NTa₃ [P6̄m2, No. 187] by HISS -> cell volume V (4 atoms) 58.51 Å³
B₂EuS₄ [P2₁/c, No. 14] by PBE+U -> cell volume V 534.2 Å³, number of atoms in the cell 28, volume per atom 19.08 Å³
CaO₄Sb₂ [C2/m, No. 12] by r2SCAN -> cell volume V (28 atoms) 480.5 Å³
GeLa₂MoO₈ [I4̄, No. 82] by r2SCAN+SOC -> cell volume V (24 atoms) 327.6 Å³
HfLi₄Na₄O₈Zr [P1̄, No. 2] by r2SCAN -> cell volume V 214.1 Å³, number of atoms in the cell 18
Hf₂InN [R3m, No. 160] by PBEsol -> cell volume V (hexagonal axes) 196.4 Å³, number of atoms in the cell 12
Sc₂Se [P6₃mc, No. 186] by r2SCAN -> cell volume V (Z = 2) 136.7 Å³
AgPt₅Si [P4/mmm, No. 123] by HSE06 -> cell volume V (7 atoms) 108.9 Å³
Ag₂Ni₂W [C2/m, No. 12] by PBEsol -> cell volume V (Z = 2) 138.4 Å³
Cl₂OPa [Pbam, No. 55] by r2SCAN -> cell volume V 1125 Å³, number of atoms in the cell 48
Cl₅FeTl [P1̄, No. 2] by r2SCAN+U+rVV10 -> cell volume V 411.7 Å³, number of atoms in the cell 14
Be₂Cd₂MgTe₅ [I4̄m2, No. 119] by r2SCAN -> cell volume V 590.8 Å³, number of atoms in the cell 20, volume per atom 29.54 Å³